GaInSe2Te2Zn in C2, free carriers (electrons)
functional: r²SCAN + SOC
Seebeck coefficient at 600 K (doping 1e+18 per cm³): -441 μV/K
Seebeck coefficient at 600 K (doping 1e+19 per cm³): -250 μV/K
Seebeck coefficient at 600 K (doping 1e+20 per cm³): -96 μV/K

AgCoF4 in C2/m
functional: HSE06
calculated least direct gap: 2.19 eV